MnO3Cl (Cmc21) | r2SCAN+rVV10 | volume of the unit cell 327.8 Å³ | number of formula units Z 4
magnesium hexafluorostannate (P312) | PBEsol+D3(BJ) | volume of the unit cell (Z = 1) 98.30 Å³
α-B2O3 (P3121) | r²SCAN | volume of the unit cell 137.1 Å³ | number of atoms in the cell 15
Cd2RbCsP2 (P4mm) | r2SCAN+D4+SOC | volume of the unit cell 171.1 Å³ | number of formula units Z 1 | volume per atom 28.52 Å³
Cu9Au2Al (P-3m1) | BLYP | volume of the unit cell (12 atoms) 169.9 Å³
AuVTi2 (Ama2) | vdW-DF3-opt1 | volume of the unit cell 245.2 Å³ | number of atoms in the cell 16
NbIn2Br6 (C2/m) | MACE-MPA-0 (machine-learned potential) | volume of the unit cell 618.7 Å³ | number of atoms in the cell 18
TiHfC2 (P4/mmm) | PBEsol | volume of the unit cell 44.71 Å³ | number of formula units Z 1
ilmenite-type cobalt titanate | r2SCAN+rVV10 | volume of the unit cell (hexagonal axes, 30 atoms) 303.3 Å³
AlInSc2N4 (P4mm) | PET-MAD-S 1.6 (machine-learned potential) | volume of the unit cell 87.70 Å³ | number of formula units Z 1
Ag2SrBaSe2F2 (P4mm) | r²SCAN | volume of the unit cell 170.6 Å³ | number of atoms in the cell 8 | volume per atom 21.33 Å³
rock-salt sodium fluoride (Fm-3m) | r2SCAN+D3 | volume of the unit cell (8 atoms) 94.96 Å³ | volume per atom 11.87 Å³
GaGeO6As (C2) | r2SCAN+rVV10 | volume of the unit cell 516.6 Å³ | number of atoms in the cell 36
BaRu2Sn2 (I4/mmm) | PBEsol | volume of the unit cell (10 atoms) 234.4 Å³
BiAsO4 (I41/a) | r²SCAN | volume of the unit cell 303.8 Å³ | number of formula units Z 4
Tl2MgSiTe4 (I-42m) | HSE06 | volume of the unit cell 517.8 Å³ | number of formula units Z 2
Pd4Tl3 (R-3) | PET-OMAD-S (machine-learned potential) | volume of the unit cell (hexagonal axes) 761.7 Å³ | number of formula units Z 6 | volume per atom 18.14 Å³
Ni2PdTe6 (P-31m) | r2SCAN+rVV10 | volume of the unit cell (9 atoms) 209.6 Å³
rutile magnesium fluoride | r²SCAN | volume of the unit cell 65.07 Å³ | number of formula units Z 2
Al3Cu2 (C2/m) | PET-OMAD-S (machine-learned potential) | volume of the unit cell 138.0 Å³ | number of formula units Z 2
Ag5AsS4 (Cmc21) | PBE | volume of the unit cell 887.6 Å³ | number of atoms in the cell 40
MgSiB2O6 (R-3) | r2SCAN+rVV10 | volume of the unit cell (hexagonal axes, 30 atoms) 243.6 Å³
CsK2I3 (P-3m1) | HSE06 | volume of the unit cell 299.7 Å³ | number of atoms in the cell 6
AgPd8Y3 (R3m) | r²SCAN | volume of the unit cell (hexagonal axes, 36 atoms) 654.1 Å³